DFT results

| crystal | space group | functional | elastic constant C13 [GPa] | elastic constant C33 [GPa] | elastic constant C44 [GPa] | largest spin moment on one atom [μB] | Poisson's ratio (Hill average) |
|---|---|---|---|---|---|---|---|
| Hf4VS8Te2 | P3m1 | rVV10 | 11.61 | 42.67 | 9.60 | 1.285 | 0.253 |